Calculated properties

CuAl2Cr3Se8 (R3m, rhombohedral), 600 K; DFT-r2SCAN; frequency below which heat is carried in 100 nm grains (50%): 57 cm-1; frequency below which heat is carried in 100 nm grains (90%): 121 cm-1